Mg3P2 in Ia-3 by r²SCAN -> highest polar longitudinal frequency 412 cm-1
Sr$_3$Bi$_2$Te$_2$S$_4$ in R-3m by r²SCAN and r²SCAN+rVV10 -> highest polar longitudinal frequency 287 cm-1
B1 holmium mononitride by r²SCAN -> highest polar longitudinal frequency 534 cm-1
fenaksite (KNaFeSi$_4$O$_{10}$) by r²SCAN+U and HSE06 -> highest polar longitudinal frequency 1183 cm-1
HgCdTe2 in I-42d by r²SCAN and r²SCAN+rVV10 -> highest polar longitudinal frequency 160 cm-1
Ru2ZrSi in Fm-3m by r²SCAN -> highest polar longitudinal frequency 313 cm-1